First-principles data

Crystal & Space group & Theory & Result \\
\hline
hexagonal YPtP & P-6m2, No. 187 & r2SCAN & interband ε$_2$ at 0.5 eV 14; interband ε$_2$ at 0.75 eV 21; interband ε$_2$ at 1 eV 12; interband ε$_2$ at 1.25 eV 6.1; interband ε$_2$ at 1.5 eV 14; interband ε$_2$ at 2 eV 12 \\
monoclinic CaAuGaAl & C2/m, No. 12 & r2SCAN & interband ε$_2$ at 3 eV 15; interband ε$_2$ at 5 eV 5.2 \\
LaPd6Pt6 & Immm & r2SCAN & interband ε$_2$ at 3 eV 13; interband ε$_2$ at 5 eV 5.4 \\
tetragonal Sr$_2$Pd$_3$CuAs$_4$ & P-4m2, No. 115 & r2SCAN & interband ε$_2$ at 3 eV 5.7; interband ε$_2$ at 5 eV 7.2 \\
ZrAg2Au & I-4m2 & r2SCAN & interband ε$_2$ at 3 eV 8.6; interband ε$_2$ at 5 eV 9.6 \\
orthorhombic ScWSi & Pnma, No. 62 & r2SCAN & interband ε$_2$ at 3 eV 16; interband ε$_2$ at 5 eV 9.6 \\
tetragonal CrMnGa & I4mm, No. 107 & r2SCAN & interband ε$_2$ at 3 eV 17; interband ε$_2$ at 5 eV 9.5 \\
monoclinic InTaSe$_4$ & C2/m, No. 12 & r2SCAN+rVV10 & interband ε$_2$ at 0.5 eV 12; interband ε$_2$ at 0.75 eV 4.4; interband ε$_2$ at 1 eV 2.1; interband ε$_2$ at 1.25 eV 13; interband ε$_2$ at 1.5 eV 16; interband ε$_2$ at 2 eV 15 \\